At the r²SCAN+SOC level, free carriers (electrons) in Sr₄AsNTe (space group Cmcm) (remark: The undoped crystal's own electrons and holes change the coefficient by 10 μV/K or more up to 10¹⁸ per cm³ at 900 K, and the second set's often at heavier doping and lower temperature too. Those values hang on the gap, and on giving electrons and holes the same relaxation time. r2SCAN usually makes a gap too narrow. HSE06 gives these bands a gap of 1.13 eV) shows a Seebeck coefficient at 300 K (doping 1e+18 per cm³) of -370 μV/K, a Seebeck coefficient at 300 K (doping 1e+19 per cm³) of -183 μV/K and a Seebeck coefficient at 300 K (doping 1e+20 per cm³) of -55 μV/K.
According to r²SCAN, Li₈P₂Se (space group Immm) has an energy of formation of -0.9 eV/atom.
At the r²SCAN with HSE06 band edges level, the Ge(110)/YSi interface shows an electron barrier of 0.44 eV and a hole barrier of 0.22 eV.
According to r²SCAN, MnFeCoSi (space group F4̄3m) has a volume of 11 Å³/atom.
At the r²SCAN+rVV10 level, KNa3Cr4Te8 (space group R-3m) shows a bulk modulus of 43 GPa.
At the r²SCAN+rVV10 level, Nb₆Mo₄CoRu (space group I4/mmm) shows a net moment of 0.1 μB/atom.
At the MS-PBEl level, BaZnIn (space group P6̄m2) (remark: doubtful: it includes the strain energy of another functional's geometry) shows an energy relative to the C2/m structure of 22.28 meV/atom.
According to GGA-PBEsol, LuPt (space group Cmcm) has a phonon-limited resistivity at 300 K of 15 μΩ cm.
At the r²SCAN+rVV10 level, Ti₅SnTe₂(112) surface (space group I4/mcm) shows a surface energy of 1.3 J/m2.
According to r²SCAN, La₂NiPd (space group P2₁/m) has a resistivity times mean free path along worst axis of 17.5 ×10⁻¹⁶ Ω m².
According to HSE06+D3, In2SiPo (space group I-42d) has a net moment of 0.0 μB/atom.
According to r²SCAN, CaLa₂IrO₆ (space group C2/m) (remark: the magnetic order is undecided) has a net moment of 0.1 μB/atom.
According to HSE, CaTa₂O₆(010) surface (space group C2/m) (CaTa₂O₆-terminated, with CaTa₂O₆ beneath, from the bulk band edges) has a surface electron affinity of 2.0 eV.
According to r²SCAN, MgZr₆Sn (space group P6̄m2) has a volume of 22 Å³/atom.
At the r²SCAN level, InTa2S4 (space group Imm2) shows a unscreened plasma energy of free electrons of 2.38 eV, a least unscreened plasma energy over polarisations of 0.34 eV, a lowest plasmon of 20.31 eV, a sunlight absorbed by an opaque piece of 68 %, a daylight through a 10 nm film of 52 % and a width of hyperbolic range of 0.48 eV.
According to r²SCAN, AgCuHgSiS₄ (space group I4̄) has a computed least direct gap with spin-orbit coupling of 0.59 eV.